Calculated properties

formula; symmetry; theory; optical absorption per unit volume of a small spherical particle in water between 400 and 700 nm [μm²/μm³]; optical absorption per unit volume of a small spherical particle in water between 700 and 1350 nm [μm²/μm³]
CuAu5; P4/mmm; r2SCAN; 32; 0.92
HfNbSe4; P2/m; r2SCAN+rVV10; 18; 6.7
La2CoGe; P2_1/m; r2SCAN; 15; 5.2
Sr3Sn4; Cmcm; r2SCAN; 14; 4.8
ScNiZn4; Pmma; r2SCAN; 17; 5.3
NbPd3Al2; P4/mmm; r2SCAN; 23; 5.3
V11Rh; Immm; r2SCAN; 11; 4.2
NbNiRuZn; F-43m; r2SCAN; 8.7; 3.2
Pd3In2Bi2; R-3m; r2SCAN+rVV10; 19; 5.2
URh3B; Pm-3m; r2SCAN; 9.4; 2.8
La2Pd4AuSn3; P-4m2; r2SCAN; 24; 7.3
Rb2MgTlSb2; Ibam; r2SCAN+rVV10; 9.3; 5.0
ScPd2Sn2; Pmmn; r2SCAN; 16; 5.5
AlGe; P-1; r2SCAN; 5.8; 1.5
Nd5Co21B4; P6/mmm; r2SCAN; 15; 4.3
Sr3Ir4In4; I-43m; r2SCAN; 22; 8.0
YZr2Ga9; P4/mmm; r2SCAN; 12; 4.4
Y6GaTe3S2; C2/m; r2SCAN+rVV10; 20; 11
Pd2CuZn3; P-3m1; r2SCAN; 37; 0.93
MoIn4; Im-3m; r2SCAN; 9.5; 3.0
MgSn2; R-3m; r2SCAN; 10; 2.8
Mn3Ni; P63/mmc; r2SCAN; 11; 4.2
Cu4Au3Zn2; P-1; r2SCAN; 28; 1.1
Y3Mg3CuAuGa; P-6; r2SCAN; 22; 5.3